Calculated properties

Calculations on Sc2Pt3 (Fdd2) with DFT (r2SCAN) yield an average Bader volume of Sc of 10.1 Å3 and an average Bader volume of Pt of 22.3 Å3.
Calculations on TlNa3Cl4 (Pmmm) with r2SCAN+rVV10 yield an energy above the convex hull of 56 meV per atom, a cohesive energy E_c of 3.23 eV/atom, a ρ_calc of 3.46 g/cm^3 and an energy of formation including the spin-orbit interaction of -1.837 eV/atom.